DFT results

Fm-3m K2Te(111) on Pm-3m BaSnO3(100); r2SCAN+rVV10; work of separation 0.820 J/m²; shortest distance across 2.64 Å; interface dipole -1.85 eV
Ibam Ba2ZnAs2(010) on a Pm-3m Ca3PN(100) substrate, coincidence cell 2; r2SCAN+rVV10; work of separation 0.769 J/m²; shortest distance across 2.58 Å; interface dipole -0.338 eV
Ccce AuSn4(001) on a P4/nmm InBi(001) substrate; r2SCAN+rVV10; work of separation 0.505 J/m²; shortest distance across 2.95 Å; contact potential -0.140 eV
P6/mmm VB2(10-12) on a P6_3/mmc TiSe(10-10) substrate; r2SCAN+rVV10; work of separation 2.24 J/m²; shortest distance across 2.27 Å; contact potential -0.0695 eV
Fm-3m TaN(100) on a Pnma LaAsTe(101) substrate; r2SCAN+rVV10 (remark: this method failed a lab check: work of separation); work of separation 1.12 J/m²
P63/mmc La(0001) on P63/mcm Zr5Al3C(10-10); r2SCAN+rVV10; work of separation 2.33 J/m²; shortest distance across 3.04 Å; contact potential -1.33 eV
P-4m2 Si3Ge(112) [diamond structure (110)] on Pnma YScO3(100); r2SCAN+rVV10; work of separation 1.88 J/m²; shortest distance across 1.72 Å; interface dipole 1.79 eV
Pnma Sr3SiO(100) on R-3 ZnTiO3(10-14); r2SCAN+rVV10; work of separation 1.45 J/m²; shortest distance across 2.31 Å
I4_1md TaAs(103) on a Fm-3m CaF2(111) substrate; r2SCAN+rVV10 (remark: this method failed a lab check: work of separation); work of separation 0.585 J/m²
F-43m LiAlGe(110) on a Pca2_1 HfO2(110) substrate; r2SCAN+rVV10; work of separation 1.39 J/m²; shortest distance across 1.79 Å; interface dipole 1.10 eV
P2_13 PtAl(100) on a F-43m BN(110) substrate; r2SCAN+rVV10 (remark: this method failed a lab check: work of separation); work of separation 1.21 J/m²
R3m InSe(0001) on a Fm-3m Li2S(111) substrate; r2SCAN+rVV10; work of separation 0.31 J/m²; shortest distance across 2.73 Å; interface dipole 0.04 eV